{"formula": "cubic EuB6 (europium hexaboride)", "sg": "Pm-3m", "xc": "B3LYP", "unit-cell volume (7 atoms) [Å³]": 73.36, "volume per atom [Å³]": 10.48}
{"formula": "monoclinic Ni2Cu3", "sg": "C2/m", "xc": "PBEsol", "cell volume (10 atoms) [Å³]": 109.5, "volume per atom [Å³]": 10.95}
{"formula": "monoclinic NaLaNbMoO6", "sg": "P2_1", "xc": "r2SCAN", "cell volume V [Å³]": 252.6, "number of atoms in the cell": 20}
{"formula": "FeB-type hafnium monosilicide", "sg": "Pnma", "xc": "MACE-MPA-0 (machine-learned potential)", "conventional cell volume [Å³]": 136.2, "number of atoms in the cell": 8, "volume per atom [Å³]": 17.02}
{"formula": "hexagonal SrLaPt8B2", "sg": "P6/mmm", "xc": "r2SCAN", "conventional cell volume (Z = 1) [Å³]": 199.8, "volume per atom [Å³]": 16.65}
{"formula": "ferroelectric LiTaO3", "sg": "R3c", "xc": "PBE", "cell volume V (hexagonal axes, Z = 6) [Å³]": 324.7}
{"formula": "trigonal Na3Tm5Ag2Te10", "sg": "P-3m1", "xc": "HSEsol", "conventional cell volume [Å³]": 577.0, "number of atoms in the cell": 20}
{"formula": "hexagonal CsPdH3", "sg": "P6_3/mmc", "xc": "r2SCAN", "unit cell volume (10 atoms) [Å³]": 181.4}